DFT-r2SCAN gives triclinic Ge1 Hg1 Na2 S1 Se2 Te1 (P1) a compression modulus of 26 GPa.

DFT-r2SCAN predicts that tetragonal Al4 Co5 Ti1 (P4/mmm) has a shear modulus of 123 GPa, a Young's modulus of elasticity of 301 GPa, a Poisson's ratio σ of 0.22, a density ρ of 6.35 g/cm^3, a bulk modulus B of 178 GPa and a universal anisotropy of 0.14.

r²SCAN shifted to the HSE06 gap gives cubic Au1 Hf1 In1 (F-43m) a zero-frequency electronic refractive index of 4.28, an ε_inf of 18.3, a RI at 589 nm of 5.05, a direct absorption edge (α = 1 μm⁻¹) of 1.18 eV, a theoretical E_onset − Eg of 0.59 eV and a direct absorption edge (α = 10 μm⁻¹) of 1.43 eV.

DFT-r2SCAN gives LaRuIn2 (Cmcm) a compression modulus of 76 GPa.

DFT-r2SCAN gives tetragonal Al6 Ba1 Ni1 (P4/mmm) an interband part of Im ε(ω) at a photon energy of 3 eV of 22 and an interband part of Im ε(ω) at a photon energy of 5 eV of 5.7.

r²SCAN+rVV10 predicts that Ba2BN2Br (R-3m) has a splitting of the top two valence bands of 0.02 eV.

r²SCAN+rVV10 gives amorphous Si49C23N19H9 at 2.643 g/cm³ (remark: a learned potential made the glass) a 300 K min. thermal conductivity (Cahill-Pohl) of 1.5 W/m-K, a high-temperature limit of the Cahill-Pohl minimum thermal conductivity of 2.2 W/m-K, a speed of sound (longitudinal) of 9.46 km/s and a transverse acoustic velocity of 5.87 km/s.

r²SCAN+rVV10 gives monoclinic Ca1 Ce2 K3 S6 (C2/m) a density of states at the Fermi level of 0.89 per eV per atom.

DFT-r2SCAN gives La2RhPt3Sb4 (P-4m2) a La 5d projected DOS at the Fermi level (states/eV per La atom) of 0.45, a La 4f projected DOS at the Fermi level (states/eV per La atom) of 0.080, a Rh 4d projected DOS at the Fermi level (states/eV per Rh atom) of 0.74, a Pt 5d projected DOS at the Fermi level (states/eV per Pt atom) of 0.22, a Sb 5s projected DOS at the Fermi level (states/eV per Sb atom) of 0.046 and a Sb 5p projected DOS at the Fermi level (states/eV per Sb atom) of 0.26.

r²SCAN+rVV10 gives CrHfNSe2 (P-3m1) a density ρ of 7.56 g/cm^3, an energy relative to competing phases of 20 meV atom⁻¹ and a cohesive energy (E_coh) of 5.50 eV atom⁻¹.

r²SCAN+U gives a (112)-oriented surface of triclinic sodium ferrate(IV) (P-1) (outermost layer O (out of NaO), subsurface Na, Na (out of NaO) and NaFe, from the bulk band edges) a valence band maximum below the vacuum level of 4.4 eV.

DFT-r2SCAN gives monoclinic Hf3 Pd2 Rh2 (C2/m) an interband part of Im ε(ω) at a photon energy of 0.5 eV of 50, an interband part of Im ε(ω) at a photon energy of 0.75 eV of 41, an interband part of Im ε(ω) at a photon energy of 1 eV of 33, an interband part of Im ε(ω) at a photon energy of 1.25 eV of 29, an interband part of Im ε(ω) at a photon energy of 1.5 eV of 22 and an interband part of Im ε(ω) at a photon energy of 2 eV of 18.